Task: estimate the PET-OMat-S (machine-learned potential) result for cubic NbRuCoAl (F-43m).
Answer: arithmetic mean of the Voigt and Reuss shear moduli 74.55 GPa, isotropic Young's modulus in the Voigt–Reuss–Hill (VRH) scheme 198.8 GPa, elastic stiffness c11 261.6 GPa, elastic stiffness c12 167.9 GPa, elastic stiffness c44 101.8 GPa and Voigt-Reuss-Hill Poisson ratio ν_VRH 0.334

Q: What does HSE06 give for the Hf(Ga)-In(Ga) complex in monoclinic Ga2O3?
A: The binding energy for Fermi level at the host's own trapped hole's level (positive if bound) is 0.00 eV, the binding energy for EF = Ev + Eg/2 (positive if bound) is 0.00 eV, the binding energy for n-type limit, EF = Ec (positive if bound) is 0.00 eV and the binding energy for neutral defects (positive if bound) is 0.00 eV.

Q: What does r2SCAN give for Hf3Ti2Sn (Cmmm)?
A: The formation energy from the elements is -0.17 eV/atom.

Task: estimate the r2SCAN result for Sc3MgGa (Cmcm).
Answer: volume 21.4 Å^3/atom

Q: What does HSE06 give for a Sb(Ca) center in weberite Ca2Sb2O7 (site 4a: 0 0 0)?
A: The transition level (+3/+1) above Ev is 1.60 eV and the transition level (+3/+1) below Ec is 2.18 eV.

Q: What does r2SCAN give for orthorhombic Zr2Co3Ge4 (Cmce)?
A: The formation energy from the elements is -0.47 eV/atom.

Q: What does r2SCAN give for hexagonal Sc5MgGa3 (P63/mcm) (remark: the magnetic order is undecided)?
A: The net spin moment is 0.16 μ_B/atom.

Task: estimate the r2SCAN result for monoclinic La3MgRh (C2/m).
Answer: DOS(EF) 0.86 per eV per atom

Task: estimate the r2SCAN result for CaAg5In (I-4m2).
Answer: dNN(Ag–In) 2.75 Å, nearest-neighbour Ag–Ag distance 2.78 Å and dNN(Ca–Ag) 3.10 Å

Task: estimate the r²SCAN+rVV10 result for triclinic C26H22N4O10Zn2 (P-1).
Answer: Zn-site Vzz -5.06 ×10²¹ V/m², asymmetry parameter η of the Zn EFG tensor 0.33, absolute value of eQV_zz/h at the zinc nucleus 14.9 MHz and highest pure quadrupole resonance frequency of zinc 4.39 MHz

Q: What does r2SCAN give for tetragonal AgMg2GaTe4 (I-42m)?
A: The modulus of rigidity (G) is 15 GPa and the tensile modulus is 40 GPa.

Task: estimate the HSE06 + SOC result for Zn2GeSiAs4 (I-4).
Answer: intrinsic carrier concentration ni at T = 900 K 9.7e+15 cm^-3

Q: What does PBEsol give for tetragonal Ag2BeSiO4 (I-4)?
A: The net spin moment is 0.00 μ_B/atom.

Q: What does r2SCAN give for orthorhombic Ca2MnAs2 (Cmc21)?
A: The average vibrational frequency of the calcium atoms is 171 1/cm, the average vibrational frequency of the manganese atoms is 164 1/cm and the average vibrational frequency of the arsenic atoms is 144 1/cm.

Task: estimate the LDA result for S substituting for O (site 8 of 8) in MgZn3W4O16 (P2) (1 in 32) (remark: doubtful: it includes the strain energy of another functional's geometry).
Answer: substitutional energy 4.17 eV

Q: What does r2SCAN give for Cu3Sc2AlO6 (C2/m)?
A: The formation energy from the elements is -2.46 eV/atom.